First-principles data

| Formula | Symmetry | System | Theory | Result |
|---|---|---|---|---|
| rhombohedral AlCdSbS | R3m, rhombohedral | 600 K | r²SCAN+rVV10 | lattice thermal conductivity within one 100 nm grain (a) 2.8 W/(m K); lattice thermal conductivity within one 100 nm grain (b) 2.8 W/(m K); lattice thermal conductivity within one 100 nm grain (c) 1.9 W/(m K) |
| (011)-oriented orthorhombic FeMnSc surface | Imma, orthorhombic | terminated by half a plane of Fe, with Sc beneath | r2SCAN | moment within spheres of topmost atoms (Fe) 2.75 μB |
| orthorhombic CuErBaS₃ | Cmcm, orthorhombic | CB electrons | r²SCAN + spin-orbit coupling | Seebeck coefficient at 300 K (doping 1e+18 per cm³) -436 μV/K; Seebeck coefficient at 300 K (doping 1e+19 per cm³) -242 μV/K; Seebeck coefficient at 300 K (doping 1e+20 per cm³) -85 μV/K |
| tetragonal Au₂Ca₂Ba | I4/mmm, tetragonal | - | r2SCAN | nearest neighbours (Au–Au) 2.90 Å; nearest neighbours (Ca–Au) 3.06 Å; nearest neighbours (Ba–Au) 3.71 Å |